formula, space group, method, result
MgCd2ZnS3Te, Pm, r²SCAN, volume of the conventional unit cell 202.9 Å³; number of atoms in the cell 8; volume per atom 25.36 Å³
cubic perovskite lead metastannate, -, SCAN, volume of the conventional unit cell 67.59 Å³; number of atoms in the cell 5
Li3AcBi2, "P-3m1, No. 164", r²SCAN+rVV10, volume of the conventional unit cell 154.0 Å³; number of formula units Z 1
monoclinic ZrO2, P21/c, PET-OMat-S (machine-learned potential), volume of the conventional unit cell (Z = 4) 144.5 Å³